{"formula": "K3Cu3Th2S7", "sg": "Cmcm", "xc": "rev-vdW-DF2", "volume of the conventional unit cell (Z = 4) [Å³]": 1392}
{"formula": "ThSiO4", "sg": "I41/a", "xc": "hybrid DFT (HSE06)", "volume of the conventional unit cell (Z = 4) [Å³]": 287.0}
{"formula": "GdIn31O48", "sg": "R-3", "xc": "r²SCANh", "volume of the conventional unit cell (hexagonal axes) [Å³]": 3132, "number of atoms in the cell": 240}
{"formula": "Al4Se8Sn", "sg": "R3m", "xc": "PET-MAD-S 1.6 (machine-learned potential)", "volume of the conventional unit cell (hexagonal axes) [Å³]": 896.7, "number of atoms in the cell": 39, "volume per atom [Å³]": 22.99}
{"formula": "defect chalcopyrite CdAl2Se4", "sg": "I-4", "xc": "LAK", "volume of the conventional unit cell (14 atoms) [Å³]": 378.8}
{"formula": "ZrMn3In6", "sg": "Pm", "xc": "DFT (r2SCAN)", "volume of the conventional unit cell [Å³]": 205.8, "number of formula units Z": 1}
{"formula": "Mo2Ni6O17Sb2", "sg": "R32", "xc": "r²SCANh", "volume of the conventional unit cell (hexagonal axes, 81 atoms) [Å³]": 955.0}
{"formula": "Fe4GaN2Zn", "sg": "P-6m2", "xc": "PET-OMat-S (machine-learned potential)", "remark": "doubtful: it relaxed to a cell whose proportions differ from the given one's by over 8%", "volume of the conventional unit cell (8 atoms) [Å³]": 86.05}